{"compound": "TiCo4Ge3", "space_group": "I4/mmm", "method": "PBEsol", "conventional cell volume (16 atoms) [Å³]": 190.5}
{"compound": "MgMn3SeSTe2", "space_group": "Cm", "method": "r2SCAN", "conventional cell volume [Å³]": 447.9, "number of formula units Z": 2, "volume per atom [Å³]": 27.99}
{"compound": "CO2-III", "space_group": "Cmce", "method": "LDA", "conventional cell volume (12 atoms) [Å³]": 148.9}
{"compound": "La3ZnAl2", "space_group": "P4/mmm", "method": "r2SCAN", "conventional cell volume (Z = 1) [Å³]": 163.9, "volume per atom [Å³]": 27.32}
{"compound": "RhSiS", "space_group": "P21/c", "method": "r2SCAN", "conventional cell volume (Z = 4) [Å³]": 186.9, "volume per atom [Å³]": 15.57}
{"compound": "KSbSe2", "space_group": "Cc", "method": "r2SCAN+rVV10", "conventional cell volume [Å³]": 533.3, "number of atoms in the cell": 16}
{"compound": "C2H8FN4O4P", "space_group": "Cc", "method": "rVV10", "conventional cell volume (Z = 4) [Å³]": 746.9, "volume per atom [Å³]": 9.336}
{"compound": "CuAuSn", "space_group": "I4/mmm", "method": "r2SCAN+SOC", "conventional cell volume [Å³]": 215.7, "number of formula units Z": 4}
{"compound": "MnZnS2", "space_group": "Cm", "method": "LDA", "conventional cell volume [Å³]": 151.1, "number of formula units Z": 2, "volume per atom [Å³]": 18.89}
{"compound": "V6SiP", "space_group": "Pm-3", "method": "r2SCAN", "conventional cell volume (Z = 1) [Å³]": 99.92}
{"compound": "HfTaWMo", "space_group": "Pmmm", "method": "HSE06", "conventional cell volume (4 atoms) [Å³]": 69.55}
{"compound": "Ga5Al2SbAs6", "space_group": "R3m", "method": "r2SCAN", "conventional cell volume (hexagonal axes) [Å³]": 992.4, "number of formula units Z": 3}
{"compound": "Heusler Co2MnTi", "method": "PBEsol", "conventional cell volume (Z = 4) [Å³]": 190.3}
{"compound": "Li2ZnSnSe4", "space_group": "Pc", "method": "revPBE", "conventional cell volume (16 atoms) [Å³]": 424.8}
{"compound": "Y8SiSe3S4", "space_group": "R-3m", "method": "r2SCAN", "conventional cell volume (hexagonal axes) [Å³]": 1090, "number of atoms in the cell": 48}
{"compound": "Sc4SbI5", "space_group": "C2/m", "method": "PBEsol", "conventional cell volume [Å³]": 593.6, "number of formula units Z": 2, "volume per atom [Å³]": 29.68}